Crystal, Space group, Theory, Result
BaCaIn2Cl6, R3, r2SCAN+rVV10 shifted to the HSE06 gap, refractive index at 589 nm (across c) 1.96; refractive index at 589 nm (along c) 1.98
SrAgBr2Cl, P21/m, r2SCAN+rVV10 shifted to the HSE06 gap, refractive index at 589 nm (at 30° from c) 1.90; refractive index at 589 nm (along b) 1.94; refractive index at 589 nm (at 28° from a) 1.95
NaRuO2F2, P21/c, r2SCAN shifted to the HSE06 gap, refractive index at 589 nm (perpendicular to the bc plane) 2.55; refractive index at 589 nm (along b) 3.62; refractive index at 589 nm (along c) 5.46
K2CdHfS4, P2/m, r2SCAN shifted to the HSE06 gap, refractive index at 589 nm (nearly perpendicular to the ab plane) 2.31; refractive index at 589 nm (at 3° from a) 2.60; refractive index at 589 nm (along b) 2.72
BaGeF4, P4/nmm, r2SCAN+rVV10 shifted to the HSE06 gap, refractive index at 589 nm (across c) 1.77; refractive index at 589 nm (along c) 1.69
ZrSnCl6, R-3, r2SCAN+rVV10 shifted to the HSE06 gap, refractive index at 589 nm (across c) 2.23; refractive index at 589 nm (along c) 2.27
AgGeO3, Pmma, r2SCAN+rVV10 shifted to the HSE06 gap, refractive index at 589 nm (along a) 2.98; refractive index at 589 nm (along b) 4.56; refractive index at 589 nm (along c) 2.09
Rb3NpO4, P2/c, r2SCAN shifted to the HSE06 gap, refractive index at 589 nm (at 10° from a) 1.77; refractive index at 589 nm (along b) 1.86; refractive index at 589 nm (at 29° from c) 1.90
CaAc2ZrO6, P21/c, r2SCAN shifted to the HSE06 gap, refractive index at 589 nm (at 24° from c) 2.00; refractive index at 589 nm (along b) 2.02; refractive index at 589 nm (at 11° from a) 2.03
CaScMo2O8, I-4, r2SCAN+U shifted to the HSE06 gap, refractive index at 589 nm (across c) 2.23; refractive index at 589 nm (along c) 1.93
Na2Li2CeO4, C2/m, r2SCAN shifted to the HSE06 gap, refractive index at 589 nm (at 19° from a) 1.72; refractive index at 589 nm (along b) 1.81; refractive index at 589 nm (at 57° from c) 1.86
K6NpO6, R-3, r2SCAN shifted to the HSE06 gap, refractive index at 589 nm (across c) 1.75; refractive index at 589 nm (along c) 1.76
GeAsSe, Pnna, r2SCAN+rVV10 shifted to the HSE06 gap, refractive index at 589 nm (along a) 3.43; refractive index at 589 nm (along b) 3.43; refractive index at 589 nm (along c) 3.32
Na3Ba2EuBiSb2, Amm2, r2SCAN+rVV10 shifted to the HSE06 gap, refractive index at 589 nm (along a) 3.21; refractive index at 589 nm (along b) 3.17; refractive index at 589 nm (along c) 3.14
TlFeCl5, P-1, r2SCAN+U+rVV10 shifted to the HSE06 gap, refractive index at 589 nm (at 34° from a) 1.93; refractive index at 589 nm (at 47° from b) 2.00; refractive index at 589 nm (another way at 47° from b) 2.16
Rb3WF6, P4/mnc, r2SCAN+U shifted to the HSE06 gap, refractive index at 589 nm (across c) 1.51; refractive index at 589 nm (along c) 1.52